First-principles data

Compound; Space group; System; Method; Remark; Energy of formation [eV]
trigonal K₂Mg₂Si₂O₇; #162; neutral Si vacancy, 39-atom supercell, elemental reference states; optB86b-vdW; doubtful: it includes the strain energy of another functional's geometry; 14.4
CoNi3Ge4; Pm; neutral Co vacancy, 32-atom cell, from the pure elements; r2SCAN; -; 0.9
P; Amm2; neutral H interstitial, 24-atom cell, from the pure elements; rVV10; -; 0.5
rhombohedral PdCu; #166; neutral Pd vacancy, supercell size: 32 atoms, chemical potential limit: Pd-rich; HSE06; doubtful: it includes the strain energy of another functional's geometry; 1.6
Sr2IrCu3Ga4; P-4m2; neutral Cu vacancy (4-fold site), 30-atom cell, from the pure elements; BEEF-vdW; doubtful: it includes the strain energy of another functional's geometry; 0.4
Pt3Se4; R-3m; neutral Se vacancy, Se-rich; r2SCAN+rVV10; -; 2.1
tetragonal NiAg₂Al₄; #107; neutral Ni-on-Ag antisite defect (site 2 of 2), 35-atom supercell, elemental reference states; PBEsol; -; -0.6
monoclinic InGa₅AlSb₇; #8; neutral Sb-on-Ga antisite defect (site 4 of 5), 28-atom supercell, elemental reference states; PBEsol; -; 1.7